First-principles data

At the MACE-MPA-0 (machine-learned potential) level, Ti2Sb (P63/mmc) shows a unit cell volume (6 atoms) of 108.1 Å³. At the PET-MAD-S 1.6 (machine-learned potential) level, TiTa (P-6m2) shows a unit cell volume (Z = 1) of 35.80 Å³. According to DFT-PBEsol, Pd4Si (P4/nmm) has a unit cell volume (Z = 2) of 148.6 Å³. At the DFT (r2SCAN) level, SrAgP (I41md) shows a conventional cell volume (12 atoms) of 284.2 Å³. According to DFT (r2SCAN), Ta3Ru (Pm-3n) has a unit cell volume (Z = 2) of 135.8 Å³ and a volume per atom of 16.98 Å³. At the DFT (r2SCAN) level, CsCr3Bi5 (Amm2) shows a conventional cell volume (18 atoms) of 568.6 Å³. At the r²SCAN+rVV10 level, CoCu2GeAs3 (P-1) shows a volume of the unit cell of 1091 Å³ and a number of formula units Z of 10. According to DFT-PBE, AgIn2 (C2/m) (remark: doubtful) has a conventional cell volume of 140.9 Å³, a number of atoms in the cell of 6 and a volume per atom of 23.49 Å³. At the DFT (r2SCAN) level, Ba5SrLa2Sn8 (I4/mmm) shows a volume of the conventional unit cell of 1149 Å³ and a number of atoms in the cell of 32. According to DFT (r2SCAN), MnO (Pbca) has a unit cell volume (16 atoms) of 215.0 Å³ and a volume per atom of 13.44 Å³. According to DFT-PBE, Tl2BiF5 (C2/c) has a unit-cell volume (Z = 4) of 673.0 Å³. At the SOGGA level, Ga2SbN2As (P3m1) shows a cell volume of 101.3 Å³, a number of atoms in the cell of 6 and a volume per atom of 16.88 Å³. At the PET-OMat-S (machine-learned potential) level, NbMnNi2 (I4/mmm) shows a conventional cell volume of 102.8 Å³ and a number of formula units Z of 2. At the r²SCAN+rVV10 level, CsMnSbAs (P21/m) shows a conventional cell volume of 253.9 Å³ and a number of formula units Z of 2. At the MACE-MPA-0 (machine-learned potential) level, Lu2ScAlO6 (P-6m2) shows a cell volume of 123.1 Å³, a number of atoms in the cell of 10 and a volume per atom of 12.31 Å³. According to r²SCAN0, CaBi2 (Cmcm) has a conventional cell volume of 370.9 Å³, a number of atoms in the cell of 12 and a volume per atom of 30.91 Å³. At the PET-MAD-S 1.6 (machine-learned potential) level, MoSiC2 (P-4m2) shows a unit cell volume of 46.70 Å³ and a number of atoms in the cell of 4. According to hybrid DFT (HSE06), Na3Ba3AsSb2 (P-62m) has a unit cell volume of 304.8 Å³ and a number of atoms in the cell of 9. According to DFT-PBEsol, Sc4Co5RhSn4 (Pm) has a unit cell volume of 227.4 Å³ and a number of atoms in the cell of 14. At the DFT-PBE level, CeAgCuGe2 (I-4m2) shows a unit cell volume of 192.8 Å³ and a number of formula units Z of 2. According to HISS, CuZrSe2 (P-3m1) has a volume of the conventional unit cell of 77.15 Å³, a number of atoms in the cell of 4 and a volume per atom of 19.29 Å³. At the HSEsol level, TiAl (Cmcm) shows a unit cell volume of 127.1 Å³ and a number of formula units Z of 4. At the DFT-PBEsol level, SrY2F8 (C2/m) shows a cell volume (Z = 2) of 286.5 Å³. According to PET-OMat-S (machine-learned potential), Ba2AlAsSe6 (P4/mmm) has a unit-cell volume of 272.0 Å³ and a number of formula units Z of 1. At the AM05 level, D022 VAl3 shows a volume of the unit cell (Z = 2) of 115.2 Å³ and a volume per atom of 14.40 Å³. According to DFT-PBE, Al3P2Sb (P3m1) has a conventional cell volume of 142.3 Å³, a number of formula units Z of 1 and a volume per atom of 23.71 Å³. According to SevenNet-0 (machine-learned potential), CdSr2MnO5 (Immm) (remark: not the ground state) has a unit cell volume of 251.6 Å³ and a number of formula units Z of 2. According to DFT (r2SCAN), WTa (Fd-3m) has a volume of the unit cell of 268.1 Å³, a number of formula units Z of 8 and a volume per atom of 16.76 Å³. At the DFT (r2SCAN) level, Mg3Al2S5Se (R3) shows a unit cell volume (hexagonal axes) of 773.8 Å³, a number of atoms in the cell of 33 and a volume per atom of 23.45 Å³. At the DFT (r2SCAN) level, TiMo3CN3 (P3m1) shows a cell volume V (16 atoms) of 161.4 Å³ and a volume per atom of 10.09 Å³. According to r²SCAN+rVV10, CdSb2O6 (Pnma) has a conventional cell volume (Z = 4) of 431.6 Å³. According to DFT-PBEsol, Fe6Co4NiPt (C2/m) has a volume of the unit cell (24 atoms) of 275.5 Å³.